Simulation summary

ordered CdSe<sub>0.2</sub>Te<sub>0.8</sub> (No. 82); DFT (PBE); cell volume V 707.7 Å³; number of atoms in the cell 20
InAu (No. 11); HISS; conventional cell volume 167.9 Å³; number of formula units Z 4
DyNaO<sub>2</sub> (No. 15); DFT (r2SCAN); volume of the unit cell (Z = 8) 433.9 Å³
PtSn<sub>2</sub>VS<sub>7</sub>Te (No. 8); DFT (r2SCAN); conventional cell volume 554.4 Å³; number of formula units Z 2
theta-Al<sub>2</sub>O<sub>3</sub>; PET-OMAD-S (machine-learned potential); unit cell volume (20 atoms) 188.7 Å³; volume per atom 9.434 Å³
Mg3CdSTe3 (R3m); DFT (PBEsol); unit cell volume (hexagonal axes, 24 atoms) 733.8 Å³; volume per atom 30.57 Å³
Hg<sub>7</sub>Na (No. 187); DFT (r2SCAN); conventional cell volume (8 atoms) 206.1 Å³; volume per atom 25.76 Å³
CoMo3 (Immm); r2SCAN+rVV10; conventional cell volume 116.6 Å³; number of atoms in the cell 8